Computed values

- W18O49 in P2/m: rev-vdW-DF2 volume of the conventional unit cell 893.8 Å³, number of formula units Z 1, volume per atom 13.34 Å³
- KTlSSe in I212121: DFT (PBEsol) conventional cell volume (16 atoms) 502.7 Å³
- zinc-blende GaN in F-43m: PET-MAD-S 1.6 (machine-learned potential) unit cell volume (8 atoms) 90.98 Å³
- barium manganese fluoride in Cmc21: MACE-MPA-0 (machine-learned potential) conventional cell volume (24 atoms) 410.5 Å³
- fluorite iridium oxide in Fm-3m: MACE-MPA-0 (machine-learned potential) volume of the unit cell 120.1 Å³, number of formula units Z 4
- WPt6Cu5 in Cmmm: DFT (PBEsol) volume of the unit cell (24 atoms) 326.8 Å³
- Hf5Sn3 in P63/mcm: r2SCAN+rVV10 unit cell volume (16 atoms) 345.4 Å³
- TiNbC2 in P63/mmc: DFT (r2SCAN) cell volume (16 atoms) 173.4 Å³
- Ta6CN5 in P-6m2: PET-OMat-S (machine-learned potential) volume of the conventional unit cell (12 atoms) 132.5 Å³
- Rb2HfSb2 in Ibam: DFT (PBE) cell volume (Z = 4) 880.4 Å³
- zinc thioaluminate in P-3m1: PET-OMat-S+D3(BJ) (machine-learned potential) cell volume 279.3 Å³, number of formula units Z 2, volume per atom 19.95 Å³
- Pt3Cu in P63/mmc: hybrid DFT (HSE06) unit cell volume 115.6 Å³, number of atoms in the cell 8, volume per atom 14.45 Å³